DFT results

compound & space group & case & functional & remark & result \\
\hline
AgCuSb & F-43m & - & LDA & - & frequency of the lowest Γ-point optical mode (negative values denote imaginary frequencies) 118.3 cm-1 \\
LaHfAs$_{2}$ & R$\bar{3}$m & - & HSE06 & - & frequency of the lowest Γ-point optical mode (negative values denote imaginary frequencies) 100.0 cm-1 \\
ceria (CeO$_{2}$) & - & - & HSE06 & - & frequency of the lowest Γ-point optical mode (negative values denote imaginary frequencies) 270.2 cm-1 \\
Ta$_{3}$W$_{6}$Ti$_{2}$Nb & Immm & - & PET-OMat-S (machine-learned potential) & - & frequency of the lowest Γ-point optical mode (negative values denote imaginary frequencies) 98.39 cm-1 \\
LaGaSe2 & Pmn21 & - & PET-OMat-S (machine-learned potential) & - & frequency of the lowest Γ-point optical mode (negative values denote imaginary frequencies) 51.70 cm-1; orientation-averaged phonon thermal conductivity at room temperature 1.341 W/m·K; direction-averaged lattice contribution to the thermal conductivity at room temperature with every element isotopically pure 1.346 W/m·K \\
PdNi$_{2}$Al & P4/mmm & uniaxial [001] strain of -1.5% & PET-OMat-S (machine-learned potential) & - & frequency of the lowest Γ-point optical mode (negative values denote imaginary frequencies) 145.7 cm-1 \\
La2PdIrAl4 & Amm2 & - & r²SCAN & - & frequency of the lowest Γ-point optical mode (negative values denote imaginary frequencies) 69.34 cm-1 \\
HfSiO$_{4}$ & I$\bar{4}$m2 & - & PBEsol & - & frequency of the lowest Γ-point optical mode (negative values denote imaginary frequencies) 54.65 cm-1 \\
ZrTi2Se6 & P-3m1 & - & r2SCAN+D3(BJ) & - & frequency of the lowest Γ-point optical mode (negative values denote imaginary frequencies) 23.86 cm-1 \\
Zr$_{3}$V$_{2}$Zn & P4/mmm & - & PBEsol & not the ground state; doubtful & frequency of the lowest Γ-point optical mode (negative values denote imaginary frequencies) 82.31 cm-1 \\
AgCu$_{2}$ & Cmcm & - & PBEsol & - & frequency of the lowest Γ-point optical mode (negative values denote imaginary frequencies) 74.18 cm-1 \\
Na2BaSrBi2 & P-4m2 & - & r²SCAN & - & frequency of the lowest Γ-point optical mode (negative values denote imaginary frequencies) 44.15 cm-1 \\
MgLu$_{2}$O$_{4}$ & Cmce & - & PBEsol & - & frequency of the lowest Γ-point optical mode (negative values denote imaginary frequencies) -159.8 cm-1; average ε$_{∞}$ 4.407; isotropically averaged refractive index n(λ → ∞) 2.099 \\
MgZnPb$_{2}$Br$_{8}$ & C2/m & - & rVV10 & - & frequency of the lowest Γ-point optical mode (negative values denote imaginary frequencies) 28.11 cm-1 \\
PbSnTe$_{2}$ & R3m & uniaxial [1$\bar{1}$00] strain of +2.4% & HSE06 & - & frequency of the lowest Γ-point optical mode (negative values denote imaginary frequencies) 39.36 cm-1 \\
CuIn$_{3}$P$_{2}$Te$_{2}$ & P$\bar{4}$m2 & - & PBEsol & - & frequency of the lowest Γ-point optical mode (negative values denote imaginary frequencies) 42.49 cm-1 \\